DFT results

compound & symmetry & method & result \\
\hline
CuScTe2 & C2/m, monoclinic & r2SCAN+rVV10 shifted to the HSE06 gap & long-wavelength refractive index 3.55; ion-clamped dielectric constant 12.6; optical constant n at 589 nm 4.08; optical anisotropy Δn in the long-wavelength limit 0.085; optical anisotropy Δn (589 nm) 0.884; direct-transition absorption onset at α = 1 × 10⁴ cm⁻¹ 1.26 eV \\
CeIBrF & R3m, rhombohedral & r2SCAN+rVV10 shifted to the HSE06 gap & long-wavelength refractive index 1.86; ion-clamped dielectric constant 3.47; optical constant n at 589 nm 1.89; optical anisotropy Δn in the long-wavelength limit 0.019; optical anisotropy Δn (589 nm) 0.021; Abbe value 41 \\
Na3Sm2TbTe6 & C2/m, monoclinic & r2SCAN+rVV10 shifted to the HSE06 gap & long-wavelength refractive index 2.64; ion-clamped dielectric constant 6.96; optical constant n at 589 nm 3.01; optical anisotropy Δn in the long-wavelength limit 0.177; optical anisotropy Δn (589 nm) 0.330; direct-transition absorption onset at α = 1 × 10⁴ cm⁻¹ 2.77 eV \\
LuRhF6 & Fm-3m, cubic & r2SCAN shifted to the HSE06 gap & long-wavelength refractive index 1.51; ion-clamped dielectric constant 2.29; optical constant n at 589 nm 1.53; Abbe value 52; direct-transition absorption onset at α = 1 × 10⁴ cm⁻¹ 4.67 eV; computed absorption onset relative to the band gap 0.26 eV \\
YWB4 & Pbam & r2SCAN shifted to the HSE06 gap & long-wavelength refractive index 5.32; ion-clamped dielectric constant 28.3; optical constant n at 589 nm 3.78; optical anisotropy Δn in the long-wavelength limit 0.413; optical anisotropy Δn (589 nm) 0.541; direct-transition absorption onset at α = 1 × 10⁴ cm⁻¹ 0.59 eV \\
Li2CaMnCl6 & R3, rhombohedral & r2SCAN+U shifted to the HSE06 gap & long-wavelength refractive index 1.73; ion-clamped dielectric constant 2.99; optical constant n at 589 nm 1.75; optical anisotropy Δn in the long-wavelength limit 0.004; optical anisotropy Δn (589 nm) 0.004; Abbe value 44 \\
NiSeO3 & Pnma, orthorhombic & r2SCAN+U shifted to the HSE06 gap & long-wavelength refractive index 2.07; ion-clamped dielectric constant 4.30; optical constant n at 589 nm 2.12; optical anisotropy Δn in the long-wavelength limit 0.148; optical anisotropy Δn (589 nm) 0.156; Abbe value 32 \\
TlSn2Br5 & I4/mcm, tetragonal & r2SCAN+rVV10 shifted to the HSE06 gap & long-wavelength refractive index 2.40; ion-clamped dielectric constant 5.74; optical constant n at 589 nm 2.56; optical anisotropy Δn in the long-wavelength limit 0.085; optical anisotropy Δn (589 nm) 0.132; Abbe value 11 \\